Calculated properties

Calculations on tantalum incorporated on the titanium sublattice (next to 1 Pd and 13 Ti) in PdTi4 (space group #139) (1-in-20 replacement) with PET-OMat-S (machine-learned potential) yield a substitutional energy of 0.08 eV.